We ran r²SCAN+DMFT at 600 K with a fixed double counting on LiFe3Te4 (No. 215) (double counting: fixed, bands: r2scan, kelvin: 600) and found that its relative resistivity variation (assumed scattering rate 1/τ → 0.1/τ) is 4 %, its paramagnetic-state power factor at 600 K from dynamical mean-field theory is 0.1 μW/(cm K²) and its paramagnetic DMFT electronic thermal conductivity at 600 K is 2.8 W/(m·K).
We ran r²SCAN+DMFT at 600 K with a fixed double counting on Fe13Ga3 (No. 38) and found that its relative resistivity variation (assumed scattering rate 1/τ → 0.1/τ) is 4 %, its paramagnetic-state power factor at 600 K from dynamical mean-field theory is 0.1 μW/(cm K²) and its DMFT-calculated κ_el at 600 K is 11.2 W/(m·K).